{"compound": "Na₂ZnSnSTe₃", "space_group": "Cm, no. 8", "method": "r2SCAN meta-GGA", "minimum optical phonon frequency ω_min at the Γ point (imaginary modes negative) [cm-1]": 39.51}
{"compound": "BaCoO2", "space_group": "P3121", "system": "(01-11) surface", "method": "r2SCAN+rVV10", "specific surface energy [J m⁻²]": 0.87}
{"compound": "Ca₂NF (calcium nitride fluoride)", "space_group": "R3m, no. 160", "method": "r2SCAN shifted to the HSE06 gap", "real part of the refractive index at 589 nm with the electric field perpendicular to c": 2.16, "n (E ∥ c, λ = 589 nm)": 2.07}
{"compound": "RaCl₂·H₂O", "space_group": "Pnma, no. 62", "method": "r2SCAN meta-GGA", "energy above the convex hull [meV per atom]": 4, "cohesive energy [eV per atom]": 3.90, "calculated density [g/cm³]": 4.31, "formation energy with SOC [eV per atom]": -1.969}
{"compound": "CaPdF6", "space_group": "R-3", "method": "r2SCAN meta-GGA", "phonon free energy at 50 K [meV per atom]": 54, "phonon free energy at 100 K [meV per atom]": 51, "phonon free energy at 200 K [meV per atom]": 38, "phonon free energy at 298 K [meV per atom]": 16, "phonon free energy at 600 K [meV per atom]": -89, "phonon free energy at 1000 K [meV per atom]": -285}
{"compound": "K₂InGaF₆", "space_group": "R3̄, no. 148", "method": "r2SCAN meta-GGA", "K-site V_zz [×10²¹ V/m²]": 1.13, "asymmetry parameter of the electric field gradient at K": 0.00, "abs(C_Q) for K [MHz]": 1.64, "max. NQR freq. (K) [MHz]": 0.822, "In-site V_zz [×10²¹ V/m²]": 2.21, "asymmetry parameter of the electric field gradient at In": 0.00}
{"compound": "KCuScS3", "space_group": "P21/m", "method": "r2SCAN meta-GGA", "average interband ε₂ between 800 and 2500 nm": 2.9}
{"compound": "ordered Hg₀.₂Cd₀.₈O", "space_group": "C2/m, no. 12", "method": "r2SCAN meta-GGA", "elastic shear modulus [GPa]": 38.6, "tensile modulus [GPa]": 106, "Poisson ratio (ν)": 0.38, "calculated density [g/cm³]": 9.12, "bulk modulus −V(∂P/∂V) [GPa]": 145, "elastic anisotropy index Aᵁ": 0.26}
{"compound": "Pmn21 Cu2MgSiS4(010) on R-3m Bi2Te3(0001)", "method": "r2SCAN+rVV10", "work of interfacial separation [J m⁻²]": 0.26, "minimum atom–atom distance between film and substrate [Å]": 3.51, "interfacial dipole [eV]": 0.02}
{"compound": "RhPd₃Pt₄", "space_group": "Immm, no. 71", "method": "r2SCAN meta-GGA", "4d orbital population per Rh atom (occupied states)": 8.2, "rhodium 4d band centre (filled states only, Fermi level at zero) [eV]": -2.39, "4d orbital population per Pd atom (occupied states)": 9.2, "palladium 4d band centre (filled states only, Fermi level at zero) [eV]": -2.71, "5d orbital population per Pt atom (occupied states)": 8.9, "platinum 5d band centre (filled states only, Fermi level at zero) [eV]": -3.35}
{"compound": "TiCu₅Zn₄", "space_group": "P4/mmm, no. 123", "method": "r2SCAN meta-GGA", "Drude plasma frequency [eV]": 6.54, "root-mean-square Fermi velocity [×10⁵ m/s]": 7.60, "electrical resistivity times electron MFP [×10⁻¹⁶ Ω m²]": 9.18, "ħω_p,min [eV]": 5.06, "maximum plasma energy ħω_p [eV]": 7.17, "product of resistivity and electron mean free path along the most favourable axis [×10⁻¹⁶ Ω m²]": 7.80}
{"compound": "Mg₂Zn₂STe₃", "space_group": "R3m, no. 160", "method": "HSE06 hybrid DFT", "theoretical lowest direct band-gap energy E_dir [eV]": 1.403}
{"compound": "MoSeS (molybdenum sulfoselenide)", "space_group": "P3̄m1, no. 164", "method": "r2SCAN+rVV10", "compression modulus [GPa]": 51}
{"compound": "Eu(OH)₂·H₂O", "space_group": "P2₁/m, no. 11", "method": "r2SCAN meta-GGA", "average net Bader charge per Eu atom [e]": 1.65, "average net Bader charge per O atom [e]": -1.31, "average net Bader charge per H atom [e]": 0.57}
{"compound": "Sc3CuAl2", "space_group": "P4/mmm", "system": "(101) surface, 9.2 Å film", "method": "vdW-DF3-opt2", "remark": "doubtful: it includes the strain energy of another functional's geometry", "specific surface energy [J m⁻²]": 1.69}
{"compound": "Bi₂MoO₆", "space_group": "I4̄2m, no. 121", "method": "r2SCAN meta-GGA", "electron band mass [m_0]": 0.86}
{"compound": "TmNi₂B₂C (thulium nickel borocarbide)", "space_group": "I4/mmm, no. 139", "system": "(101) facet, terminated by half a plane of Tm, with Ni beneath", "method": "r2SCAN meta-GGA", "WF [eV]": 2.72}
{"compound": "ErFeO3", "space_group": "Pnma", "method": "r2SCAN+U shifted to the HSE06 gap", "remark": "4f levels left out", "photon energy at which the direct absorption coefficient reaches 1 μm⁻¹ [eV]": 3.73, "theoretical absorption threshold measured from the band-gap energy [eV]": 0.07, "photon energy at which the direct absorption coefficient reaches 10 μm⁻¹ [eV]": 3.94, "coefficient of direct absorption for 589 nm light [per μm]": 0.00, "ideal solar cell efficiency η (thickness L = 0.5 μm, direct absorption) [%]": 0.5}
{"compound": "V₃Ta₂WC₆", "space_group": "P4mm, no. 99", "method": "DFT (PBEsol)", "D(E) averaged from about 0.4 eV below to about 0.4 eV above E_F [states/eV per atom]": 0.473, "G_VRH [GPa]": 215.7, "modulus of elasticity (Hill average) [GPa]": 531.1, "elastic stiffness constant C11 [GPa]": 641.3, "elastic stiffness constant C12 [GPa]": 254.7, "elastic stiffness constant C13 [GPa]": 126.5}
{"compound": "HfMoSn", "space_group": "I4mm, no. 107", "method": "DFT (PBEsol)", "G_VRH [GPa]": 84.21, "modulus of elasticity (Hill average) [GPa]": 214.7, "elastic stiffness constant C11 [GPa]": 248.3, "elastic stiffness constant C12 [GPa]": 113.0, "elastic stiffness constant C13 [GPa]": 110.5, "elastic stiffness constant C33 [GPa]": 264.2}
{"compound": "CaCu₂O₄", "space_group": "Pmna, no. 53", "method": "r2SCAN + SOC", "remark": "The undoped crystal's own electrons and holes change the coefficient by 10 μV/K or more up to 10¹⁹ per cm³ at 900 K, and the second set's often at heavier doping and lower temperature too. Those values, of which some even have their sign reversed, hang on the gap, and on giving electrons and holes the same relaxation time. r2SCAN usually makes a gap too narrow", "a-axis electrical conductivity per relaxation time σ/τ of the undoped material at 600 K [×10¹⁸ per Ω m s]": 0.00059, "a-axis electrical conductivity per relaxation time σ/τ of the undoped material at 900 K [×10¹⁸ per Ω m s]": 0.041, "σ_b/τ (undoped, 600 K) [×10¹⁸ per Ω m s]": 0.00011, "σ_b/τ (undoped, 900 K) [×10¹⁸ per Ω m s]": 0.0062, "intrinsic σ/τ along c at 600 K [×10¹⁸ per Ω m s]": 0.00016, "intrinsic σ/τ along c at 900 K [×10¹⁸ per Ω m s]": 0.012}
{"compound": "CuIn₃P₂Te₂", "space_group": "P4̄m2, no. 115", "system": "at 300 K", "method": "r2SCAN+rVV10", "lattice thermal conductivity (k_L) [W m⁻¹ K⁻¹]": 11, "monoisotopic lattice thermal conductivity [W m⁻¹ K⁻¹]": 11, "phonon thermal conductivity κ_ph in grains of size 100 nm [W m⁻¹ K⁻¹]": 4.9, "phonon thermal diffusivity [mm²/s]": 7.7, "C_V [MJ/(m³ K)]": 1.41, "specific-heat-weighted anharmonic phonon linewidth in percent of frequency": 0.79}
{"compound": "Cd₄Hg₂STe₅", "space_group": "P3m1, no. 156", "system": "+1% biaxial strain in the (0001) plane", "method": "Stillinger-Weber (force field)", "cell volume per atom [Å^3/atom]": 32.6}
{"compound": "LuCrB₄", "space_group": "Pbam, no. 55", "method": "r2SCAN meta-GGA", "NN B–B separation [Å]": 1.72, "d_NN(Cr–B) [Å]": 2.25, "d_NN(Lu–B) [Å]": 2.57}
{"compound": "RaYbSi₄N₇", "space_group": "P6₃mc, no. 186", "method": "r2SCAN meta-GGA", "energy above the convex hull [meV per atom]": 0.0, "cohesive energy [eV per atom]": 5.64, "calculated density [g/cm³]": 6.46, "formation energy with SOC [eV per atom]": -1.370}
{"compound": "La₂SiO₅(101̄) deposited on Si(100)", "method": "r2SCAN+rVV10 with HSE06 band edges", "valence-band offset (film minus the substrate) [eV]": -3.43, "conduction-band offset (film minus the substrate) [eV]": 1.70}
{"compound": "Na₃AlRu₂Si₂O₁₂", "space_group": "I4₁/acd, no. 142", "method": "r2SCAN meta-GGA", "compression modulus [GPa]": 126}
{"compound": "Ge₃C₂", "space_group": "I4̄m2, no. 119", "system": "neutral germanium monovacancy (V_{Ge}) (site 1 of 4), 50-atom cell, Ge-rich", "method": "r2SCAN+SOC", "remark": "doubtful: it includes the strain energy of another functional's geometry", "E_form [eV]": 4.57}
{"compound": "SrCaSn", "space_group": "F4̄3m, no. 216", "method": "r2SCAN meta-GGA", "energy separation between the two highest valence bands [eV]": 0.00}
{"compound": "V₂P₅O₁₆", "space_group": "P2/c, no. 13", "method": "r2SCAN+U", "magnetic moment on the vanadium atom [μB]": 1.20}
{"compound": "C₁₈H₅₄B₂P₂Si₄", "space_group": "P1̄, no. 2", "method": "r2SCAN+rVV10", "energy separation between the two highest valence bands [eV]": 0.14}
{"compound": "tetragonal Ba2YCu3O6", "space_group": "P4/mmm", "system": "(101) surface, ending in CuO over Ba", "method": "r2SCAN meta-GGA", "Cu magnetic moment (topmost sites, within atomic spheres) [μB]": 0.50}